Computed values

formula & symmetry & case & method & remark & result \\
\hline
Mn3RhP2 & Pmc21 & - & r2SCAN meta-GGA & - & log moment slope with log volume 1.19; hydrostatic bulk modulus 106 GPa \\
AgBa$_{2}$IrZn$_{6}$ & Fm$\bar{3}$m, #225 & - & r2SCAN meta-GGA & - & plasma frequency 2.02 eV; rms Fermi velocity 3.04 ×10⁵ m/s; resistivity times mean free path 45.0 ×10⁻¹⁶ Ω m² \\
monolayer MoS2 on Re(0001) & - & - & r2SCAN+rVV10 & - & unrelaxed work of separation 1.68 J/m²; spacing 2.37 Å; work function of the contact 5.06 eV; change of vacuum level on adding the sheet -0.337 eV \\
FeGa$_{5}$Ir$_{6}$ & C2/m, #12 & - & r2SCAN meta-GGA & - & lattice constant a 7.388 Å; lattice constant b 12.83 Å; lattice constant c 4.273 Å \\
SrCrO4 & I41/a & N on O's site, in the growth that favours it most & r2SCAN with HSE06 band edges & further charges may be stable & formation energy with Fermi level in mid gap 3.80 eV \\
Bi$_{2}$ITe & R$\bar{3}$m, #166 & free holes & HSE06 + spin-orbit coupling & - & Seebeck coefficient at 300 K (doping 1e+18 per cm³) 9 μV/K; Seebeck coefficient at 300 K (doping 1e+19 per cm³) 15 μV/K; Seebeck coefficient at 300 K (doping 1e+20 per cm³) 55 μV/K \\
Hf3AuN & Cmcm & - & r2SCAN meta-GGA & - & elastic constant (C11) 315 GPa; elastic constant (C12) 127 GPa; elastic constant (C13) 118 GPa; elastic constant (C22) 271 GPa; elastic constant (C23) 127 GPa; elastic constant (C33) 329 GPa \\
rhombohedral DyFO & - & antisite oxygen on the fluorine sublattice ($\mathrm{O_{F}}$), in the growth that favours it most & r2SCAN with HSE06 band edges & - & formation energy with Fermi level at valence band top (charge -1) 2.60 eV \\